According to r²SCAN+U, rhombohedral Al$_{2}$Cs$_{2}$O$_{13}$U$_{3}$ (space group #166) has a unit cell volume (hexagonal axes, Z = 3) of 1042 Å³ and a volume per atom of 17.36 Å³.
According to mBEEF, trigonal Cl$_{6}$CsPbTl (space group #149) has a cell volume (9 atoms) of 340.6 Å³.
According to PET-MAD-S 1.6 (machine-learned potential), rutile O$_{2}$Sn has a cell volume V (Z = 2) of 72.50 Å³.
According to r²SCAN+U, Cs2BiCl6 (space group Fm-3m) has a volume of the unit cell (36 atoms) of 1181 Å³ and a volume per atom of 32.81 Å³.
At the revPBE+D3 level, α-KNO$_{3}$ shows a unit cell volume of 333.2 Å³ and a number of formula units Z of 4.
According to DFT (r2SCAN), monoclinic Bi$_{2}$F$_{8}$Sn (space group #12) has a conventional cell volume of 317.0 Å³ and a number of atoms in the cell of 22.
At the r²SCAN+rVV10 level, tetragonal STa (space group #109) shows a unit cell volume (Z = 4) of 121.7 Å³.
According to PET-OMat-S+D3(BJ) (machine-learned potential), tetragonal Al$_{2}$MgSe$_{4}$ (space group #121) has a volume of the unit cell of 342.7 Å³ and a number of formula units Z of 2.
At the DFT-PBEsol level, wurtzite GaN shows a unit cell volume of 45.44 Å³ and a number of atoms in the cell of 4.
At the PET-OMat-S (machine-learned potential) level, tetragonal Ir$_{3}$V$_{2}$Zn (space group #123) shows a volume of the unit cell of 84.25 Å³ and a number of formula units Z of 1.
At the DFT (r2SCAN) level, orthorhombic ScSi (space group #63) shows a unit-cell volume of 607.7 Å³ and a number of atoms in the cell of 32.
At the PET-MAD-S 1.6+D3(BJ) (machine-learned potential) level, tetragonal AlGaN$_{2}$ (space group #115) shows a cell volume V of 86.44 Å³, a number of formula units Z of 2 and a volume per atom of 10.80 Å³.
According to MACE-MPA-0 (machine-learned potential), trigonal C$_{4}$Pb$_{3}$Sn (space group #156) has a volume of the unit cell of 146.2 Å³, a number of atoms in the cell of 8 and a volume per atom of 18.27 Å³.
At the DFT (r2SCAN) level, Ta2MoCN2 (space group Amm2) shows a unit cell volume of 136.6 Å³ and a number of atoms in the cell of 12.
According to DFT-PBEsol, monoclinic Mn$_{3}$Ni$_{7}$ (space group #12) (remark: not the ground state) has a unit-cell volume (20 atoms) of 217.9 Å³.
At the DFT (r2SCAN) level, triclinic AlLiO$_{8}$Si$_{3}$ (space group #2) shows a conventional cell volume of 305.0 Å³ and a number of atoms in the cell of 26.
According to DFT (r2SCAN), ScMnPt6 (space group P4/mmm) has a unit cell volume (8 atoms) of 122.9 Å³ and a volume per atom of 15.36 Å³.
At the r²SCAN-L level, tetragonal Nb$_{3}$Pt$_{2}$ (space group #139) shows a unit cell volume of 168.2 Å³, a number of atoms in the cell of 10 and a volume per atom of 16.82 Å³.
According to DFT-PBEsol, HfWNbC3 (space group I4mm) has a volume of the unit cell of 132.7 Å³ and a number of formula units Z of 2.
According to MEAM (force field), tetragonal Cu$_{3}$Pd (space group #139) has a cell volume V (Z = 2) of 96.07 Å³ and a volume per atom of 12.01 Å³.
According to DFT (r2SCAN), monoclinic K$_{2}$S$_{3}$Sc$_{6}$Se$_{6}$ (space group #10) has a unit-cell volume (Z = 2) of 781.7 Å³ and a volume per atom of 22.99 Å³.
According to HSEsol, rhombohedral Ba$_{8}$Hf$_{3}$O$_{24}$Zr$_{5}$ (space group #166) has a unit cell volume (hexagonal axes, 120 atoms) of 1721 Å³.
According to PET-MAD-S 1.6+D3(BJ) (machine-learned potential), monoclinic Br$_{4}$Cl$_{2}$HfRb$_{2}$ (space group #12) has a cell volume V (18 atoms) of 565.3 Å³.
According to rev-vdW-DF2, orthorhombic ClISn (space group #29) has a volume of the conventional unit cell of 384.8 Å³ and a number of atoms in the cell of 12.
According to DFT (r2SCAN), orthorhombic ILiO$_{4}$ (space group #65) has a unit cell volume (Z = 2) of 133.6 Å³.
At the LDA+U level, MgMoTeO6 (space group P312) shows a cell volume (Z = 1) of 103.6 Å³ and a volume per atom of 11.51 Å³.
According to DFT (r2SCAN), TiNbV4 (space group F-43m) has a cell volume V of 357.0 Å³ and a number of formula units Z of 4.
At the DFT (r2SCAN) level, CaNi2Si2 (space group I4/mmm) shows a cell volume V (Z = 2) of 151.4 Å³ and a volume per atom of 15.14 Å³.
According to DFT (r2SCAN), Cu7Ag (space group Fm-3m) has a volume of the conventional unit cell (Z = 4) of 391.4 Å³.
At the DFT-PBEsol level, monoclinic NiO$_{4}$V (space group #15) shows a unit cell volume (Z = 4) of 262.3 Å³ and a volume per atom of 10.93 Å³.
According to PBE+D3(BJ), monoclinic BrINbO (space group #5) has a unit-cell volume of 393.3 Å³ and a number of atoms in the cell of 16.
According to mBEEF, tetragonal PdTi (space group #123) has a volume of the unit cell of 30.96 Å³, a number of formula units Z of 1 and a volume per atom of 15.48 Å³.